DFT results

When Na4Ge2Te5 [P-1] is calculated with r2SCAN+rVV10, the shear modulus G is 12.1 GPa, the Young's modulus E is 30.2 GPa, the Poisson ratio is 0.25, the theoretical density is 4.33 g/cm3, the inverse volume compressibility is 20.0 GPa and the universal anisotropy factor AU is 0.32. We ran r2SCAN on hexagonal Zr5Sn3O [P6_3/mcm, no. 193] and found that its shear modulus G is 67.2 GPa, its Young's modulus E is 172 GPa, its Poisson ratio is 0.28, its theoretical density is 7.74 g/cm3, its inverse volume compressibility is 130 GPa and its universal anisotropy factor AU is 0.08.